Simulation summary

r2SCAN meta-GGA predicts that TlCrS2 in R3m has a band centre from the valence band top (filled shells, S 3p) of -3.24 eV.
r2SCAN+rVV10 predicts that Cs1 Rb1 S2 Si1 Te1 in No. 12 has a band centre from the valence band top (filled shells, Te 5s) of -9.80 eV, an electrons per atom (filled shells, Te 5p) of 4.8, a band centre from the valence band top (filled shells, Te 5p) of -1.02 eV, an electrons per atom (filled shells, S 3p) of 4.9 and a band centre from the valence band top (filled shells, S 3p) of -2.60 eV.